cubic K2TeCl6 | DFT (r2SCAN) | density ρ: 2.64 g/cm3 | decomposition energy ΔEd (compound minus competing phases): 18 meV per atom | cohesive energy per atom: 2.75 eV atom⁻¹ [measured: K2TeCl6 (phase not stated): density 2.645 g/cm³]
NdRh2Si2 (I4/mmm) | DFT (r2SCAN) (remark: 4f moments left out) | total magnetic moment per atom: 0.00 μB/atom
half-Heusler TaCoSn | DFT (PBEsol) | me*: 1.20 m_0
B2 Co1 Ge1 O6 (R-3), double counting: following, kelvin: 600 | PBEsol+DMFT at 600 K | smaller of the magnetic-ion shares of the valence and conduction band edge states in DMFT, taken as 0 when no gap exists or a wide band sets it: 6 % | mean persistent Co moment (DMFT): 2.9 μ_B
BaICl (Pnma) | r2SCAN, of the electrons alone | birefringence Δn: 0.015 | refraction index: 1.926
Al3 N1 P2 (Cmc21) | PBEsol+D3(BJ) (remark: doubtful) | me*: 0.35 m_0
Cl1 F1 Sr1 (F-43m) | DFT (PBEsol) | density ρ: 3.513 g/cm3 | average nearest-neighbor distance ⟨dNN⟩: 2.794 Å | average nearest-neighbor distance around F (CN = 4): 2.794 Å | average nearest-neighbor distance around Cl (CN = 4): 2.794 Å
thallium copper selenide TlCu4Se3 (P4/mmm) | anisotropic Eliashberg theory in PBEsol | anisotropic Eliashberg Tc: 0.0 K
Br1 I1 Tl2 (Fm-3m) | HSE06+D3 | total magnetic moment per atom: 0.00 μB/atom
Br2 Cl6 I3 Sb1 (P-1) | optB86b-vdW | total magnetic moment per atom: 0.00 μB/atom
TaTiC2 (P-4m2), on the lattice of TaSiC2 | DFT (PBEsol) | phonon-limited in-plane resistivity ρab at 300 K: 16.68 μΩ-cm | phonon resistivity ρph parallel to c at T = 300 K: 19.62 μΩ-cm | EPC constant λ: 0.438 | electronic MFP λe (T = 300 K): 7.406 nm
Ta2RuPd2 (Immm) | DFT (PBE) | ΔEf: -0.36 eV atom⁻¹
Li2TlBi2 (I4mm) | r2SCAN+rVV10 | total solar absorptance of a smooth, flat surface: 28 % | plasmonic quality factor −ε1/ε2 at 350 nm: 0.62 | Ep,mid/Ep,max of the three principal plasma energies: 1
lead bromide PbBr6 (I4/mmm) | DFT (r2SCAN) | density ρ: 4.49 g/cm3 | cohesive energy per atom: 1.93 eV atom⁻¹
Al3 B1 P4 (P-43m) | DFT (PBE) | average volume per atom: 18.4 Å3/atom
rhombohedral CsGeBr3 | hybrid DFT (HSE06) | calculated Eg: 1.53 eV